First-principles data

According to r2SCAN with HSE06 band edges, an O interstitial in cuprite Cu2O (remark: further charges may be stable) has a lattice relaxation energy for hole capture by the -1 charge state of 0.05 eV and a PL FWHM (300 K, hole capture, initial charge -1) of 0.12 eV.